r2SCAN meta-GGA run on cubic Pd5Cu5B2 [F-43m, cubic] finished: interband contribution to ε2 at 3 eV = 13, interband contribution to ε2 at 5 eV = 5.6
r2SCAN meta-GGA run on Y2Mn4GaGe3 [Amm2] finished: net spin moment = 0.00 μB/atom
r2SCAN with HSE06 band edges run on zircon-type ScAsO4 [I41/amd, tetragonal], Si_As, in the growth that favours it most (remark: further charges may be stable) finished: energy of defect formation with the Fermi level at the gap centre = 0.31 eV
r2SCAN+U run on triclinic CrVO3 [P1, triclinic] finished: effective electron mass in the a direction = 7.0 m0, effective mass of electrons at an angle of 2° to the crystallographic c axis = 38 m0
r2SCAN+U run on 1T-Li2MnO2, Va_O⁰, O-rich finished: ΔEf = 6.30 eV
HSE06 hybrid DFT run on orthorhombic SrCaMgAsP [Cmc21, orthorhombic] finished: harmonic mean of the directional hole effective masses = 0.363 m0, maximum zone-centre vibrational frequency of the computational cell = 310.5 cm^-1, ΔH_mix relative to SrCaMgP2 (Cmc21) and SrCaMgAs2 (Cmc21) = 2.963 meV atom⁻¹
r2SCAN meta-GGA run on rhombohedral Pb4ScTa3O13 [R3m, rhombohedral] finished: ⟨q_Bader⟩(Pb) = 1.40 e, ⟨q_Bader⟩(Sc) = 2.15 e, ⟨q_Bader⟩(Ta) = 3.04 e, ⟨q_Bader⟩(O) = -1.30 e
r2SCAN meta-GGA run on Ti6InC [R-3] finished: In quadrupolar coupling constant CQ (absolute value) = 54.2 MHz, highest ν_NQR(In) = 9.03 MHz, principal EFG component Vzz at the C site = 0.23 ×10²¹ V/m², electric field gradient asymmetry η at the carbon nucleus = 0.00
r2SCAN meta-GGA run on cubic LaMnAl3 [Pm-3m, cubic] finished: G = 53.0 GPa, elastic modulus = 126 GPa, Poisson's ratio (μ) = 0.19, volumetric mass density = 4.51 g cm⁻³, bulk modulus under hydrostatic loading = 66.7 GPa, universal elastic anisotropy index = 1.8
r2SCAN meta-GGA run on tetragonal Pd2Ni2GeSi [P4mm, tetragonal] finished: lowest zone-center optical phonon frequency (negative if imaginary) = 113.1 cm^-1
r2SCAN meta-GGA run on trigonal Ta5N3 [P321, trigonal] finished: ΔHf = -1.06 eV/atom
r2SCAN meta-GGA run on trigonal SrInAlF6 [P312, trigonal] finished: principal EFG component Vzz at the F site = 6.27 ×10²¹ V/m², electric field gradient asymmetry η at the fluorine nucleus = 0.32
r2SCAN meta-GGA run on U3Co2Si7 [Cmmm] finished: volumetric mass density = 8.69 g cm⁻³
r2SCAN meta-GGA run on monoclinic TaPdPt3 [C2/c, monoclinic] finished: L* = 78, CIE 1976 a* coordinate = 1, CIE b* = 0.00, chroma in the CIE L*a*b* colour space = 1
r2SCAN+rVV10 run on Cs2KI3 [P-3m1] finished: principal EFG component Vzz at the Cs site = -2.12 ×10²¹ V/m², electric field gradient asymmetry η at the cesium nucleus = 0.00, Cs quadrupolar coupling constant CQ (absolute value) = 0.176 MHz, highest ν_NQR(Cs) = 0.038 MHz, principal EFG component Vzz at the K site = 0.54 ×10²¹ V/m², electric field gradient asymmetry η at the potassium nucleus = 0.00
r2SCAN with HSE06 band edges run on trigonal MgZnSeS [P3m1, trigonal], Tm_Zn, in the growth that favours it most finished: formation energy at the VBM for charge state +1 = -1.42 eV, formation energy at the VBM for charge state 0 = 1.40 eV, formation energy at the VBM for charge state -1 = 4.90 eV
r2SCAN with HSE06 band edges run on orthorhombic CaTi2O5 [Pbam, orthorhombic], H_i finished: (+1/0) CTL above the VBM = 3.69 eV, (+1/0) CTL below the CBM = 0.60 eV, (0/-1) CTL above the VBM = 3.79 eV, (0/-1) CTL below the CBM = 0.50 eV
r2SCAN meta-GGA run on Ca2ZnAs2 [Ibam] finished: hull distance = 37 meV atom⁻¹, cohesive energy per atom = 3.40 eV/atom, volumetric mass density = 4.14 g cm⁻³
MACE-MPA-0 (machine-learned potential) run on tetragonal Ta8Ru3Zn [P4/mmm, tetragonal] finished: ΔHf = -0.19 eV/atom
r2SCAN meta-GGA run on orthorhombic YLu3Zr2P6 [Amm2, orthorhombic], +1.5% biaxial strain in the (010) plane finished: volume = 20.8 Å³/atom
r2SCAN meta-GGA run on triclinic CuScW2O8 [P-1, triclinic] finished: B0 = 115 GPa
r2SCAN meta-GGA run on Li2B4O7 [I41cd], at 300 K finished: single-grain lattice thermal conductivity κl (a axis, 100 nm grain) = 2.5 W/m-K, single-grain lattice thermal conductivity κl (b axis, 100 nm grain) = 2.5 W/m-K, lattice thermal conductivity along the c axis within a single 100 nm grain = 1.9 W/m-K
r2SCAN meta-GGA run on LaGa2 [P6/mmm] finished: electronic DOS at the Fermi energy = 0.45 per eV per atom
PBE0 run on monoclinic HfO2 [P21/c], Ti on Hf's site next to interstitial F (remark: Ti_Hf–F_i can rearrange into a lower defect; F_i can rearrange into a lower defect) finished: pairing energy (positive means attraction) for Ti_Hf⁰ + F_i⁻¹ ⇌ (Ti_Hf-F_i)⁻¹ = 0.19 eV, pairing energy (positive means attraction) for Ti_Hf⁻¹ + F_i⁻¹ ⇌ (Ti_Hf-F_i)⁻² = -0.01 eV, pairing energy (positive means attraction) for Ti_Hf⁻² + F_i⁻¹ ⇌ (Ti_Hf-F_i)⁻³ = -0.14 eV